DFT results

We ran r²SCAN on CaLa2Sn2 (P4/mbm) and found that its 5p-projected electron count per Sn site in the occupied bands is 3.2 and its barycentre of the filled part of the Sn 5p band referenced to the Fermi energy is -1.83 eV.

We ran r²SCAN+rVV10 on Sr6Sb2AsSe (P2_1/c) and found that its 5s-projected electron count per Sb site in the occupied bands is 1.8, its barycentre of the filled part of the Sb 5s band referenced to the Fermi energy is -9.12 eV, its 5p-projected electron count per Sb site in the occupied bands is 4.9, its barycentre of the filled part of the Sb 5p band referenced to the Fermi energy is -2.22 eV, its 4s-projected electron count per As site in the occupied bands is 1.8 and its barycentre of the filled part of the As 4s band referenced to the Fermi energy is -10.39 eV.

We ran r²SCAN on CrNi12Cu3 (P4/mmm) and found that its 3d-projected electron count per Cr site in the occupied bands is 5.1, its barycentre of the filled part of the Cr 3d band referenced to the Fermi energy is -2.55 eV, its 3d-projected electron count per Ni site in the occupied bands is 8.8, its barycentre of the filled part of the Ni 3d band referenced to the Fermi energy is -2.02 eV, its 3d-projected electron count per Cu site in the occupied bands is 9.7 and its barycentre of the filled part of the Cu 3d band referenced to the Fermi energy is -3.04 eV.

We ran r²SCAN+U on CrZrO4 (P2/c) and found that its 3d-projected electron count per Cr site in the occupied bands is 3.9, its centre of gravity of the occupied Cr 3d states with respect to the top of the valence band is -3.59 eV, its 4d-projected electron count per Zr site in the occupied bands is 1.7, its centre of gravity of the occupied Zr 4d states with respect to the top of the valence band is -4.42 eV, its 2p-projected electron count per O site in the occupied bands is 4.9 and its centre of gravity of the occupied O 2p states with respect to the top of the valence band is -3.64 eV.